Task: estimate the hybrid DFT (HSE06) result for InScB2N4 (I-42m).
Answer: cell volume per atom 9.7 Å³/atom

Q: What does r2SCANh give for ordered Ba0.75Sr0.1875Ca0.0625TiO3 (I4mm)?
A: The cell volume per atom is 12.6 Å³/atom.

Task: estimate the PET-MAD-S 1.6 (machine-learned potential) result for Rh7Sn3 (C2/m) (9 GPa).
Answer: cell volume per atom 14.8 Å³/atom

Task: estimate the DFT (r2SCAN) result for CsH3Zn2S2O10 (C2/m).
Answer: cell volume per atom 12.6 Å³/atom